DFT results

DFT-r2SCAN gives antiperovskite Dy₃InN a wavelength (dip in reflectance) of 470 nm and a reflectance (dip in reflectance) of 48 %. r2SCAN+SOC gives free carriers (electrons) in zircon-type yttrium orthoarsenate (space group I4₁/amd) a highest power factor over relaxation time (300 K) of 2.9 ×10¹⁰ W/(m K² s), a highest power factor over relaxation time (600 K) of 7.8 ×10¹⁰ W/(m K² s) and a highest power factor over relaxation time (900 K) of 16 ×10¹⁰ W/(m K² s). DFT (LDA) gives N substituting for O (site 1 of 2) in trirutile MgBi₂O₆ (1 in 24) (remark: doubtful: it includes the strain energy of another functional's geometry) a substitution energy of 4.16 eV. DFT-r2SCAN gives a full-Heusler Co₂CrGa(111) slab (a half-occupied layer of Ga termination above Co) a work function of 4.67 eV.